Computed values

| crystal | symmetry | theory | result |
|---|---|---|---|
| Hg2 Pb1 Se2 Te1 | Immm | r²SCAN | volume of the unit cell 330.9 Å³; number of formula units Z 2; volume per atom 27.58 Å³ |
| Ag1 Ba1 Si3 | I4mm | r2SCAN+SOC | volume of the unit cell 209.9 Å³; number of formula units Z 2 |
| Al3CuNi2 | Imma | HSE | volume of the unit cell 339.8 Å³; number of formula units Z 4; volume per atom 14.16 Å³ |
| BaGe6 | Cmcm | r²SCAN | volume of the unit cell 646.5 Å³; number of formula units Z 4; volume per atom 23.09 Å³ |